1. KCuZrTeS2 (space group Cmcm): r2SCAN+rVV10 Vzz at the Te nucleus 3.24 ×10²¹ V/m², Te quadrupolar asymmetry parameter ηQ 0.44, Vzz at the S nucleus 3.84 ×10²¹ V/m², S quadrupolar asymmetry parameter ηQ 0.58, magnitude of the S quadrupole coupling constant 6.44 MHz, highest NQR transition frequency for S 3.39 MHz
2. SrSiS₃ (space group C2/m): r2SCAN Vzz at the Sr nucleus 4.04 ×10²¹ V/m², Sr quadrupolar asymmetry parameter ηQ 0.07, magnitude of the Sr quadrupole coupling constant 29.8 MHz, highest NQR transition frequency for Sr 4.97 MHz, Vzz at the Si nucleus -2.84 ×10²¹ V/m², Si quadrupolar asymmetry parameter ηQ 0.95
3. GdYW₂Si₂C (space group Cm): r2SCAN Vzz at the Gd nucleus 4.37 ×10²¹ V/m², Gd quadrupolar asymmetry parameter ηQ 0.20, magnitude of the Gd quadrupole coupling constant 134 MHz, highest NQR transition frequency for Gd 67.5 MHz, Vzz at the Y nucleus 2.14 ×10²¹ V/m², Y quadrupolar asymmetry parameter ηQ 0.10
4. SrZn₂ (space group P6₃/mmc): r2SCAN Vzz at the Sr nucleus 1.26 ×10²¹ V/m², Sr quadrupolar asymmetry parameter ηQ 0.00, magnitude of the Sr quadrupole coupling constant 9.27 MHz, highest NQR transition frequency for Sr 1.55 MHz
5. Ni₇ZnSb₂As₂ (space group I4/mmm): r2SCAN Vzz at the Zn nucleus -0.19 ×10²¹ V/m², Zn quadrupolar asymmetry parameter ηQ 0.00, magnitude of the Zn quadrupole coupling constant 0.562 MHz, highest NQR transition frequency for Zn 0.169 MHz, Vzz at the Sb nucleus 3.99 ×10²¹ V/m², Sb quadrupolar asymmetry parameter ηQ 0.00
6. TaCo₄Al₃ (space group I4/mmm): r2SCAN Vzz at the Ta nucleus -1.23 ×10²¹ V/m², Ta quadrupolar asymmetry parameter ηQ 0.00, magnitude of the Ta quadrupole coupling constant 94.1 MHz, highest NQR transition frequency for Ta 20.2 MHz, Vzz at the Co nucleus 1.79 ×10²¹ V/m², Co quadrupolar asymmetry parameter ηQ 0.28
7. C₁₇H₁₁Cl₂CuHgN₅ (space group P1̄): r2SCAN+rVV10 Vzz at the Cu nucleus -11.9 ×10²¹ V/m², Cu quadrupolar asymmetry parameter ηQ 0.41, magnitude of the Cu quadrupole coupling constant 63.4 MHz, highest NQR transition frequency for Cu 32.6 MHz
8. BaSe₂ (space group C2/m): r2SCAN+rVV10 Vzz at the Ba nucleus 6.55 ×10²¹ V/m², Ba quadrupolar asymmetry parameter ηQ 0.07, magnitude of the Ba quadrupole coupling constant 37.4 MHz, highest NQR transition frequency for Ba 18.7 MHz, Vzz at the Se nucleus 55.9 ×10²¹ V/m², Se quadrupolar asymmetry parameter ηQ 0.15
9. Ag₂In₂GeS₆ (space group Cc): r2SCAN Vzz at the Ge nucleus 1.12 ×10²¹ V/m², Ge quadrupolar asymmetry parameter ηQ 0.69, magnitude of the Ge quadrupole coupling constant 5.31 MHz, highest NQR transition frequency for Ge 0.851 MHz
10. Lu2CuGe4O12 (space group P-1): r2SCAN+U Vzz at the Lu nucleus -17.5 ×10²¹ V/m², Lu quadrupolar asymmetry parameter ηQ 0.63, magnitude of the Lu quadrupole coupling constant 1480 MHz, highest NQR transition frequency for Lu 304 MHz, Vzz at the Cu nucleus -15.3 ×10²¹ V/m², Cu quadrupolar asymmetry parameter ηQ 0.01
11. Cs₂TiI₂Br₄ (space group I4/mmm): r2SCAN+rVV10 Vzz at the Br nucleus 17.4 ×10²¹ V/m², Br quadrupolar asymmetry parameter ηQ 0.06, magnitude of the Br quadrupole coupling constant 130 MHz, highest NQR transition frequency for Br 65.1 MHz
12. La₂NiRuO₆ (space group R3̄): r2SCAN+U Vzz at the O nucleus 6.74 ×10²¹ V/m², O quadrupolar asymmetry parameter ηQ 0.19, magnitude of the O quadrupole coupling constant 4.17 MHz, highest NQR transition frequency for O 1.24 MHz
13. Sr₂ScNi₉ (space group R3̄m): r2SCAN Vzz at the Sr nucleus -2.89 ×10²¹ V/m², Sr quadrupolar asymmetry parameter ηQ 0.00, magnitude of the Sr quadrupole coupling constant 21.3 MHz, highest NQR transition frequency for Sr 3.55 MHz, Vzz at the Sc nucleus 3.76 ×10²¹ V/m², Sc quadrupolar asymmetry parameter ηQ 0.00
14. CaYCu₃ (space group Cmcm): r2SCAN Vzz at the Ca nucleus -0.32 ×10²¹ V/m², Ca quadrupolar asymmetry parameter ηQ 0.29, magnitude of the Ca quadrupole coupling constant 0.319 MHz, highest NQR transition frequency for Ca 0.068 MHz, Vzz at the Y nucleus -3.27 ×10²¹ V/m², Y quadrupolar asymmetry parameter ηQ 0.05
15. SrMg₂₂Zn₆ (space group Fm3̄m): r2SCAN Vzz at the Sr nucleus 0.00 ×10²¹ V/m², Vzz at the Zn nucleus -2.33 ×10²¹ V/m², Zn quadrupolar asymmetry parameter ηQ 0.00, magnitude of the Zn quadrupole coupling constant 6.88 MHz, highest NQR transition frequency for Zn 2.06 MHz
16. Sc₄Pt₂ZnGa (space group R3̄m): r2SCAN Vzz at the Zn nucleus -0.24 ×10²¹ V/m², Zn quadrupolar asymmetry parameter ηQ 0.00, magnitude of the Zn quadrupole coupling constant 0.700 MHz, highest NQR transition frequency for Zn 0.210 MHz, Vzz at the Ga nucleus 0.28 ×10²¹ V/m², Ga quadrupolar asymmetry parameter ηQ 0.00
17. Ba₂Cu₂FeF₁₁ (space group P3₂): r2SCAN+U Vzz at the Fe nucleus 2.15 ×10²¹ V/m², Fe quadrupolar asymmetry parameter ηQ 0.56
18. TlGeRuO6 (space group P312): r2SCAN Vzz at the Tl nucleus -3.90 ×10²¹ V/m², Tl quadrupolar asymmetry parameter ηQ 0.24, Vzz at the Ge nucleus 1.62 ×10²¹ V/m², Ge quadrupolar asymmetry parameter ηQ 0.03, magnitude of the Ge quadrupole coupling constant 7.67 MHz, highest NQR transition frequency for Ge 1.28 MHz
19. SrPt4Tl (space group F-43m): r2SCAN Vzz at the Sr nucleus 0.00 ×10²¹ V/m², Vzz at the Tl nucleus 0.00 ×10²¹ V/m²
20. KCaPS₄ (space group P2₁/m): r2SCAN+rVV10 Vzz at the K nucleus 1.00 ×10²¹ V/m², K quadrupolar asymmetry parameter ηQ 0.55, magnitude of the K quadrupole coupling constant 1.46 MHz, highest NQR transition frequency for K 0.766 MHz, Vzz at the Ca nucleus 1.69 ×10²¹ V/m², Ca quadrupolar asymmetry parameter ηQ 0.77
21. CsRb₂Tl₃F₆ (space group C2/m): r2SCAN Vzz at the Cs nucleus -6.56 ×10²¹ V/m², Cs quadrupolar asymmetry parameter ηQ 0.77, magnitude of the Cs quadrupole coupling constant 0.544 MHz, highest NQR transition frequency for Cs 0.109 MHz, Vzz at the Rb nucleus -3.21 ×10²¹ V/m², Rb quadrupolar asymmetry parameter ηQ 0.12
22. AgCuAl₂Te₄ (space group I4̄2m): r2SCAN+rVV10 Vzz at the Al nucleus 0.42 ×10²¹ V/m², Al quadrupolar asymmetry parameter ηQ 0.00, magnitude of the Al quadrupole coupling constant 1.48 MHz, highest NQR transition frequency for Al 0.445 MHz, Vzz at the Te nucleus -23.6 ×10²¹ V/m², Te quadrupolar asymmetry parameter ηQ 0.77
23. RhIBr2 (space group C2/m): r2SCAN+rVV10 Vzz at the Br nucleus -41.3 ×10²¹ V/m², Br quadrupolar asymmetry parameter ηQ 0.30, magnitude of the Br quadrupole coupling constant 309 MHz, highest NQR transition frequency for Br 157 MHz
24. MnNi2ZnN (space group P4/mmm): r2SCAN Vzz at the Mn nucleus -12.0 ×10²¹ V/m², Mn quadrupolar asymmetry parameter ηQ 0.00, magnitude of the Mn quadrupole coupling constant 95.8 MHz, highest NQR transition frequency for Mn 28.7 MHz, Vzz at the Ni nucleus 0.93 ×10²¹ V/m², Ni quadrupolar asymmetry parameter ηQ 0.24
25. CuPS₃ (space group C2/m): r2SCAN+rVV10 Vzz at the Cu nucleus -0.36 ×10²¹ V/m², Cu quadrupolar asymmetry parameter ηQ 0.37, magnitude of the Cu quadrupole coupling constant 1.91 MHz, highest NQR transition frequency for Cu 0.979 MHz, Vzz at the P nucleus -1.40 ×10²¹ V/m², P quadrupolar asymmetry parameter ηQ 0.08
26. Ba₂NiCu₂ (space group R3̄m): r2SCAN+rVV10 Vzz at the Cu nucleus 6.69 ×10²¹ V/m², Cu quadrupolar asymmetry parameter ηQ 0.00, magnitude of the Cu quadrupole coupling constant 35.6 MHz, highest NQR transition frequency for Cu 17.8 MHz
27. La₆IrGa₂ (space group Amm2): r2SCAN Vzz at the Ga nucleus -0.91 ×10²¹ V/m², Ga quadrupolar asymmetry parameter ηQ 0.66, magnitude of the Ga quadrupole coupling constant 3.78 MHz, highest NQR transition frequency for Ga 2.02 MHz
28. Sc₈C₄O (space group R3̄m): r2SCAN Vzz at the O nucleus -0.88 ×10²¹ V/m², O quadrupolar asymmetry parameter ηQ 0.00, magnitude of the O quadrupole coupling constant 0.546 MHz, highest NQR transition frequency for O 0.164 MHz
29. Ba₂Ag₂In (space group P4/mbm): r2SCAN Vzz at the In nucleus 4.69 ×10²¹ V/m², In quadrupolar asymmetry parameter ηQ 0.00, magnitude of the In quadrupole coupling constant 87.5 MHz, highest NQR transition frequency for In 14.6 MHz
30. Ti₁₅Si₉C (space group P6₃mc): r2SCAN Vzz at the C nucleus -0.38 ×10²¹ V/m², C quadrupolar asymmetry parameter ηQ 0.00
31. LaMg₅Ni (space group Cmcm): r2SCAN Vzz at the La nucleus -8.20 ×10²¹ V/m², La quadrupolar asymmetry parameter ηQ 0.38, magnitude of the La quadrupole coupling constant 40.9 MHz, highest NQR transition frequency for La 8.63 MHz, Vzz at the Ni nucleus 6.65 ×10²¹ V/m², Ni quadrupolar asymmetry parameter ηQ 0.31
32. NpNbO₄ (space group C2/c): r2SCAN+U Vzz at the Nb nucleus -10.6 ×10²¹ V/m², Nb quadrupolar asymmetry parameter ηQ 0.09, magnitude of the Nb quadrupole coupling constant 81.9 MHz, highest NQR transition frequency for Nb 13.6 MHz